## Rh5CuIn6 (P-3m1), (01-14) surface
r2SCAN+rVV10 results
work function: 4.69 eV

## rhombohedral TiNb2C2 (R-3m), (0001) facet
r²SCAN results
work function: 4.73 eV

## ScFeCo2 (Fm-3m), (311) surface
r²SCAN results
work function: 3.38 eV

## tetragonal BaYTl2 (P4/mmm), (001) facet
r²SCAN results
work function: 1.87 eV

## cubic Ti3W (Fm-3m), (100) facet, terminated by TiW over 2 Ti
r²SCAN results
work function: 3.61 eV

## CoPd2Se2 (Ibam), (110) surface, ending in Se over Pd
r²SCAN results
work function: 5.03 eV

## NbFe4B2, (100) film, about 8 Å thick (on the ordered crystal's own axes), with Ru for the outermost Fe
r²SCAN results
remark: doubtful: the cells may be in different spin or electronic states, so their differences needn't come from the stated change
work function: 4.81 eV

## MgPdGa (Pnma), (100) surface, 8.7 Å film
DFT-LDA results
work function: 3.59 eV